Calculated properties

Hg2As3Br (space group C2/c) (at 300 K) was studied in r2SCAN+rVV10, where its frequency below which heat is carried in 100 nm grains (50%) equals 40 cm-1 and its frequency below which heat is carried in 100 nm grains (90%) equals 186 cm-1. tetragonal Ag2Sc (space group I4/mmm, tetragonal) was studied in DFT (r2SCAN), where its mean Bader charge (Sc) equals 1.59 e and its mean Bader charge (Ag) equals -0.79 e. Within the study of adsorption in HSE06 (starting from r2SCAN+rVV10's structures), a (001)-oriented surface of alpha-SnO is found to have an adsorption energy of CO by HSE06 of 0.00 eV. Y3Bi2As (space group I4/mmm) was studied in r2SCAN+rVV10, where its field gradient Vzz (Bi) equals 3.67 ×10²¹ V/m², its field gradient's asymmetry (Bi) equals 0.00, its quadrupole coupling size (Bi) equals 37.5 MHz, its highest NQR line (Bi) equals 6.24 MHz, its field gradient Vzz (As) equals -4.88 ×10²¹ V/m² and its field gradient's asymmetry (As) equals 0.00. Within r2SCAN shifted to the HSE06 gap, tetragonal TiCaLi2O4 (space group I-42m, tetragonal) is found to have a refractive index at 589 nm (across c) of 1.89 and a refractive index at 589 nm (along c) of 1.88. Within hybrid DFT (HSE06), rhombohedral NiBaH6 (space group R-3m, rhombohedral) is found to have a theoretical band gap of 3.2 eV. Au(111)/PbO(100) was studied in r2SCAN+rVV10 (remark: this method failed a lab check: work of separation), where its work of separation equals 0.75 J/m². monoclinic ZrBaGe2O7 (space group C2, monoclinic) was studied in DFT (r2SCAN) (remark: signs depend on the cell's orientation), where its electrons' part of the Pockels coefficient (r43) equals -0.32 pm/V, its electrons' part of the Pockels coefficient (r32) equals -0.34 pm/V, its electrons' part of the Pockels coefficient (r41) equals 0.37 pm/V, its electrons' part of the Pockels coefficient (r12) equals 0.02 pm/V, its electrons' part of the Pockels coefficient (r52) equals 0.37 pm/V and its electrons' part of the Pockels coefficient (r22) equals 0.40 pm/V. Within DFT (r2SCAN), monoclinic Cr7Rb3O12 (space group C2/m, monoclinic) is found to have a volume of 12 Å³/atom. Within r2SCAN+rVV10, Pt2Te3 (space group R-3m) is found to have a states at Fermi level with spin-orbit coupling of 0.26 per eV per atom. Within MS-B86bl, hexagonal Zn5Au (space group P-62m, hexagonal) is found to have a density of states within about 0.2 eV of the Fermi level of 0.166 states/eV per atom. orthorhombic Rh7Ru5 (space group Cmmm, orthorhombic) was studied in DFT (r2SCAN), where its electrons per atom (filled shells, Ru 4d) equals 7.1, its band centre from the Fermi level (filled shells, Ru 4d) equals -3.15 eV, its electrons per atom (filled shells, Rh 4d) equals 8.1 and its band centre from the Fermi level (filled shells, Rh 4d) equals -3.21 eV. tetragonal PdCo2Hf3 (space group P4/mmm, tetragonal) was studied in DFT (r2SCAN), where its resistivity times mean free path along worst axis equals 41.2 ×10⁻¹⁶ Ω m². Within r2SCAN + SOC, tetragonal WNi2Se4 (space group I-42m, tetragonal) is found to have an orbital moments (spins along c, Ni) of 0.065 μB, an orbital moments (spins along c, W) of -0.006 μB, an orbital moments (spins along a, Ni) of 0.048 μB and an orbital moments (spins along a, W) of -0.010 μB. tetragonal NiAcSrO4 (space group I4mm, tetragonal) was studied in r2SCAN+U, where its sizes of spin moments (with spin-orbit coupling, Ni) equals 1.22 μB and its net spin moment (with spin-orbit coupling) equals 1.00 μB per formula unit. P6/mmm YSi2(10-11) on P6/mmm HfB2(0001) was studied in r2SCAN+rVV10, where its work of separation equals 3.51 J/m², its shortest distance across equals 2.68 Å and its contact potential equals -0.73 eV.